Calculated properties

r²SCAN predicts that Ca3RhSn (Fmmm) has a density of states at the Fermi level of 0.33 per eV per atom.
r²SCAN gives Ba2AuZnGe2 (P-6m2) a density of states at the Fermi level of 0.53 per eV per atom.
r²SCAN predicts that Lu2CTe (P6_3/mmc) has a density of states at the Fermi level of 0.12 per eV per atom.
r²SCAN predicts that Sc2ZrGaC (P4/mmm) has a density of states at the Fermi level of 0.37 per eV per atom.
r²SCAN predicts that Pu3Ga (Pm-3m) has a density of states at the Fermi level of 0.62 per eV per atom.
r²SCAN predicts that Ca2Pt6SiB (R-3m) has a density of states at the Fermi level of 0.22 per eV per atom.
r²SCAN predicts that Bi2MnRhO8 (Cmmm) has a density of states at the Fermi level of 0.21 per eV per atom.
r²SCAN predicts that Ca2PtAu3Ga4 (P-4m2) has a density of states at the Fermi level of 0.38 per eV per atom.
r²SCAN predicts that W6Mo5Cr (P-1) has a density of states at the Fermi level of 0.49 per eV per atom.
r²SCAN gives SrPdCuAl (R3m) a density of states at the Fermi level of 0.47 per eV per atom.
r²SCAN gives SrAg5 (P6/mmm) a density of states at the Fermi level of 0.38 per eV per atom.
r²SCAN predicts that CaNi2Si (Pmmn) has a density of states at the Fermi level of 0.34 per eV per atom.
r²SCAN gives AgAuSn6 (R-3) a density of states at the Fermi level of 0.44 per eV per atom.
r²SCAN gives Pt12GaSn3 (P4/mmm) a density of states at the Fermi level of 0.35 per eV per atom.
r²SCAN gives LaAgIn (Imm2) a density of states at the Fermi level of 0.48 per eV per atom.
r²SCAN gives MnAg2Au (Pmm2) a density of states at the Fermi level of 0.34 per eV per atom.
r²SCAN gives Sc2Ni2Al (Immm) a density of states at the Fermi level of 0.60 per eV per atom.
r²SCAN gives TmPdAl (Pnma) a density of states at the Fermi level of 0.39 per eV per atom.
r²SCAN gives LaPd4CuSb2 (R-3m) a density of states at the Fermi level of 0.48 per eV per atom.
r²SCAN predicts that PrPtSn (Pnma) has a density of states at the Fermi level of 0.52 per eV per atom.
r²SCAN predicts that Y8Rh3Pt2 (Cmmm) has a density of states at the Fermi level of 0.84 per eV per atom.
r²SCAN predicts that L10 NiPt has a density of states at the Fermi level of 1.01 per eV per atom.
r²SCAN predicts that Ti2Ni2Zn3 (R-3m) has a density of states at the Fermi level of 0.34 per eV per atom.
r²SCAN predicts that Zn3Ga3Al2 (P-1) has a density of states at the Fermi level of 0.32 per eV per atom.
r²SCAN predicts that PuIn (P4/mmm) has a density of states at the Fermi level of 1.23 per eV per atom.
r²SCAN predicts that Zr4FeCoP2 (Pm) has a density of states at the Fermi level of 0.54 per eV per atom.
r²SCAN gives Zr2B3 (Cmcm) a density of states at the Fermi level of 0.34 per eV per atom.
r²SCAN predicts that MnRh4Sn2 (R-3m) has a density of states at the Fermi level of 0.35 per eV per atom.
r²SCAN gives RhAg8 (I4/mmm) a density of states at the Fermi level of 0.35 per eV per atom.
r²SCAN gives Ca3Rh4Sn2 (C2/m) a density of states at the Fermi level of 0.61 per eV per atom.
r²SCAN predicts that V5Si3 (I4/mcm) has a density of states at the Fermi level of 0.51 per eV per atom.
r²SCAN gives La5AgGa4 (P4/mmm) a density of states at the Fermi level of 0.57 per eV per atom.